1. Ba7Ga4As9 (Pmmn): r²SCAN+rVV10 elastic stiffness C11 89.8 GPa, elastic stiffness C12 33.0 GPa, elastic stiffness C13 29.3 GPa, elastic stiffness C22 60.3 GPa, elastic stiffness C23 21.4 GPa, elastic stiffness C33 81.3 GPa
2. Ga3AsTeSe2 (Cm, no. 8): r²SCAN+rVV10 elastic stiffness C46 5.4 GPa
3. SmCoGe (Pnma, no. 62): r²SCAN elastic stiffness C44 74.7 GPa, elastic stiffness C55 52.4 GPa, elastic stiffness C66 70.8 GPa
4. BiN2F5 (Immm, no. 71): r²SCAN+rVV10 elastic stiffness C44 0.3 GPa, elastic stiffness C55 9.6 GPa, elastic stiffness C66 7.4 GPa
5. Mn7Pd9 (I4/mmm, no. 139): r²SCAN elastic stiffness C11 203 GPa, elastic stiffness C12 97.3 GPa, elastic stiffness C13 128 GPa, elastic stiffness C33 206 GPa, elastic stiffness C44 98.1 GPa, elastic stiffness C66 82.9 GPa
6. CoSeO3·H2O (P21/c): r²SCAN+U+rVV10 elastic stiffness C46 -4.1 GPa
7. Sn6TeSe2S3 (C2/m, no. 12): r²SCAN+rVV10 elastic stiffness C46 -5.3 GPa
8. TiCoPtGa (F-43m, no. 216): r²SCAN elastic stiffness C11 236 GPa, elastic stiffness C12 167 GPa, elastic stiffness C44 119 GPa